First-principles data

## mercury aluminum chloride (HgAl<sub>2</sub>Cl<sub>8</sub>) in C2/c, No. 15
r2SCAN+rVV10 results
average Bader charge of Hg: 0.98 e
average Bader charge of Al: 2.45 e
average Bader charge of Cl: -0.74 e

## UCa3P4 in No. 13
DFT (r2SCAN) results
average Bader charge of Ca: 1.45 e
average Bader charge of U: 1.82 e
average Bader charge of P: -1.54 e

## scandium aluminum chromium sulfide (Sc<sub>2</sub>AlCrS<sub>6</sub>) in R3, No. 146
DFT (r2SCAN) results
average Bader charge of Sc: 1.89 e
average Bader charge of Al: 2.35 e
average Bader charge of Cr: 1.43 e
average Bader charge of S: -1.26 e

## titanium tantalum nitride (Ti<sub>7</sub>TaN<sub>8</sub>) in Fm-3m, No. 225
DFT (r2SCAN) results
average Bader charge of Ti: 1.81 e
average Bader charge of Ta: 2.15 e
average Bader charge of N: -1.85 e

## Fr<sub>2</sub>TeS<sub>2</sub> in Cmc2<sub>1</sub>, No. 36
r2SCAN+rVV10 results
average Bader charge of Fr: 0.79 e
average Bader charge of Te: 0.36 e
average Bader charge of S: -0.97 e

## europium rhodium boride (Eu<sub>3</sub>Rh<sub>8</sub>B<sub>6</sub>) in Fmmm, No. 69
DFT (r2SCAN) results
average Bader charge of Eu: 1.37 e
average Bader charge of Rh: -0.44 e
average Bader charge of B: -0.10 e

## D023 InPd<sub>3</sub>
DFT (r2SCAN) results
average Bader charge of Pd: -0.28 e
average Bader charge of In: 0.84 e

## ZrTi<sub>4</sub>Co<sub>5</sub> intermetallic in P4/mmm, No. 123
DFT (r2SCAN) results
average Bader charge of Zr: 1.25 e
average Bader charge of Ti: 1.32 e
average Bader charge of Co: -1.31 e

## germanium tetrafluoride (GeF<sub>4</sub>) in I-43m, No. 217
r2SCAN+rVV10 results
average Bader charge of Ge: 2.75 e
average Bader charge of F: -0.69 e

## thallium calcium iron chloride (Tl<sub>2</sub>CaFeCl<sub>6</sub>) in P2<sub>1</sub>/c, No. 14
r2SCAN+U+rVV10 results
average Bader charge of Tl: 0.77 e
average Bader charge of Ca: 1.59 e
average Bader charge of Fe: 1.39 e
average Bader charge of Cl: -0.75 e

## RhBi<sub>2</sub> intermetallic in C2/m, No. 12
r2SCAN+rVV10 results
average Bader charge of Rh: -0.60 e
average Bader charge of Bi: 0.30 e

## YNi<sub>4</sub>In intermetallic in Cmmm, No. 65
DFT (r2SCAN) results
average Bader charge of Y: 1.70 e
average Bader charge of Ni: -0.43 e
average Bader charge of In: 0.03 e

## CaBaP<sub>4</sub>O<sub>12</sub> in P2<sub>1</sub>/c, No. 14
DFT (r2SCAN) results
average Bader charge of Ba: 1.72 e
average Bader charge of Ca: 1.68 e
average Bader charge of P: 3.88 e
average Bader charge of O: -1.58 e

## Fr2NaPuAt6 in Fm-3m
r2SCAN+rVV10 results
average Bader charge of Fr: 0.85 e
average Bader charge of Na: 0.85 e
average Bader charge of Pu: 1.67 e
average Bader charge of At: -0.70 e

## Y3GaTe6 in Cmc21
r2SCAN+rVV10 results
average Bader charge of Y: 1.85 e
average Bader charge of Ga: 0.70 e
average Bader charge of Te: -1.04 e

## Pt4SnSb3 in Pmm2
DFT (r2SCAN) results
average Bader charge of Pt: -0.76 e
average Bader charge of Sn: 0.94 e
average Bader charge of Sb: 0.69 e

## V6MoFe5 in Immm
DFT (r2SCAN) results
average Bader charge of V: 0.77 e
average Bader charge of Mo: -0.80 e
average Bader charge of Fe: -0.76 e

## La<sub>5</sub>Pd<sub>2</sub>In intermetallic in I4/mcm, No. 140
DFT (r2SCAN) results
average Bader charge of La: 1.06 e
average Bader charge of Pd: -1.70 e
average Bader charge of In: -1.89 e

## NbRhIrIn intermetallic in I-4m2, No. 119
DFT (r2SCAN) results
average Bader charge of Nb: 1.41 e
average Bader charge of Rh: -0.71 e
average Bader charge of Ir: -1.22 e
average Bader charge of In: 0.53 e

## Ti<sub>6</sub>VAl<sub>3</sub> intermetallic in P2<sub>1</sub>/m, No. 11
DFT (r2SCAN) results
average Bader charge of Ti: 0.63 e
average Bader charge of V: -0.68 e
average Bader charge of Al: -1.04 e

## HfTiPdCu intermetallic in P4mm, No. 99
DFT (r2SCAN) results
average Bader charge of Hf: 0.56 e
average Bader charge of Ti: 1.06 e
average Bader charge of Pd: -1.04 e
average Bader charge of Cu: -0.57 e

## Ba<sub>7</sub>I<sub>2</sub>Br<sub>12</sub> in P-6, No. 174
r2SCAN+rVV10 results
average Bader charge of Ba: 1.57 e
average Bader charge of I: -0.79 e
average Bader charge of Br: -0.78 e

## Mg5PdIn4 in P4/mmm
DFT (r2SCAN) results
average Bader charge of Mg: 1.47 e
average Bader charge of Pd: -2.04 e
average Bader charge of In: -1.33 e

## YbKSiS<sub>4</sub> in P2<sub>1</sub>, No. 4
DFT (r2SCAN) results
average Bader charge of K: 0.86 e
average Bader charge of Yb: 1.88 e
average Bader charge of Si: 2.72 e
average Bader charge of S: -1.36 e

## Li6Gd2UN6 in P-31m
DFT (r2SCAN) results
average Bader charge of Li: 0.85 e
average Bader charge of Gd: 1.86 e
average Bader charge of U: 2.42 e
average Bader charge of N: -1.88 e

## sodium barium tantalum selenide (NaBaTaSe<sub>4</sub>) in P2<sub>1</sub>/m, No. 11
r2SCAN+rVV10 results
average Bader charge of Na: 0.88 e
average Bader charge of Ba: 1.49 e
average Bader charge of Ta: 1.81 e
average Bader charge of Se: -1.05 e

## yttrium platinum selenide (Y<sub>3</sub>PtSe<sub>2</sub>) in Fddd, No. 70
DFT (r2SCAN) results
average Bader charge of Y: 1.79 e
average Bader charge of Pt: -2.37 e
average Bader charge of Se: -1.51 e

## Ag<sub>5</sub>ICl<sub>8</sub> in I-4m2, No. 119
r2SCAN+rVV10 results
average Bader charge of Ag: 0.60 e
average Bader charge of I: 0.95 e
average Bader charge of Cl: -0.49 e

## Zn<sub>2</sub>InSn<sub>2</sub> intermetallic in P4/mbm, No. 127
DFT (r2SCAN) results
average Bader charge of Zn: -0.09 e
average Bader charge of In: 0.10 e
average Bader charge of Sn: 0.03 e

## potassium europium copper telluride (KEuCu<sub>2</sub>Te<sub>4</sub>) in P4mm, No. 99
r2SCAN+rVV10 results
average Bader charge of K: 0.79 e
average Bader charge of Eu: 1.39 e
average Bader charge of Cu: 0.18 e
average Bader charge of Te: -0.63 e

## BaMg<sub>2</sub>Ga intermetallic in Cmcm, No. 63
DFT (r2SCAN) results
average Bader charge of Ba: 1.08 e
average Bader charge of Mg: 0.90 e
average Bader charge of Ga: -2.89 e

## Ag<sub>2</sub>RaSiS<sub>4</sub> in I222, No. 23
DFT (r2SCAN) results
average Bader charge of Ag: 0.38 e
average Bader charge of Ra: 1.57 e
average Bader charge of Si: 2.68 e
average Bader charge of S: -1.26 e